Computed values

orthorhombic Hf3O3N2 [Cmcm, no. 63] (at T = 600 K) was studied in r²SCAN, where its median free path (heat carriers) equals 45 nm, its median speed (heat carriers) equals 2.8 km/s and its median lifetime (heat carriers) equals 13 ps.
Within r²SCAN, cubic Y4Rh7Si6 [Im-3m, no. 229] is found to have a states at the Fermi level per eV per atom of its element (Y 4d) of 0.62, a states at the Fermi level per eV per atom of its element (Rh 4d) of 0.37 and a states at the Fermi level per eV per atom of its element (Si 3p) of 0.39.
Within r2SCAN + spin-orbit coupling, electrons in GaSnO(BO3) [Pnma] is found to have a Seebeck coefficient at 900 K (doping 1e+18 per cm³) of -762 μV/K, a Seebeck coefficient at 900 K (doping 1e+19 per cm³) of -564 μV/K, a Seebeck coefficient at 900 K (doping 1e+20 per cm³) of -365 μV/K and a Seebeck coefficient at 900 K (doping 1e+21 per cm³) of -166 μV/K.
γ′-tetrairon mononitride was studied in r²SCAN, where its site moments (N) equals 0.07 μB.
Within r²SCAN, YRh2Al10 [Cmcm] is found to have a bulk modulus of 121 GPa.
triclinic C30H24N4 [P-1, no. 2] was studied in r2SCAN+rVV10, where its elastic constant (C45) equals -2.6 GPa, its elastic constant (C46) equals -3.0 GPa and its elastic constant (C56) equals 2.4 GPa.
Within r2SCAN + spin-orbit coupling, conduction electrons in monoclinic La3ONS2 [C2/m, no. 12] is found to have a Seebeck coefficient at 900 K (doping 1e+18 per cm³) of -700 μV/K, a Seebeck coefficient at 900 K (doping 1e+19 per cm³) of -502 μV/K, a Seebeck coefficient at 900 K (doping 1e+20 per cm³) of -307 μV/K and a Seebeck coefficient at 900 K (doping 1e+21 per cm³) of -130 μV/K.
tetragonal K4NaGaV4O14 [P-4, no. 81] was studied in r2SCAN+U, where its volume equals 17 Å³/atom.